Task: estimate the r2SCAN result for SnIn6Ag2 in C2/m, #12.
Answer: energy above the hull (EAH) 68 meV per atom, atomization energy per atom 2.57 eV per atom, electronic DOS g(E_F) 0.37 per eV per atom, Sommerfeld parameter γ from the bare DOS at E_F 7.74 mJ/(mol K²), ρ_calc 7.34 g/cm^3 and formation energy per atom including spin-orbit coupling 0.024 eV per atom